DFT results

Crystal, Symmetry, Theory, Remark, Result
Cs6YSb3, P2_1/m, r2SCAN+rVV10, -, net moment 0.00 μB/formula unit
TiMnIr2Br12, C2, rev-vdW-DF2, another spin order may be lower, net magnetic moment per f.u. 5.00 μ_B
SrPdGe2As, I4mm, r²SCAN, -, total spin moment 0.00 μB/formula unit
Fe9O10, P-1, r2SCAN+U+rVV10, -, magnetic moment per formula unit 0.00 μB